{"formula": "Ga2Rh3Sr", "sg": "No. 191", "xc": "DFT-r2SCAN", "wavelength (dip in reflectance) [nm]": 690, "reflectance (dip in reflectance) [%]": 57}
{"formula": "InPd6Nb", "sg": "No. 123", "xc": "DFT-r2SCAN", "wavelength (dip in reflectance) [nm]": 690, "reflectance (dip in reflectance) [%]": 60}
{"formula": "MnRhZn6", "sg": "P-6m2", "xc": "DFT-r2SCAN", "wavelength (dip in reflectance) [nm]": 510, "reflectance (dip in reflectance) [%]": 43}
{"formula": "Sr5Si3", "sg": "No. 140", "xc": "DFT-r2SCAN", "wavelength (dip in reflectance) [nm]": 720, "reflectance (dip in reflectance) [%]": 36}